According to r²SCAN+rVV10 shifted to the HSE06 gap, Rb4La3YS8 [R-3m] has a refractive index at 589 nm (across c) of 2.27 and a refractive index at 589 nm (along c) of 2.15.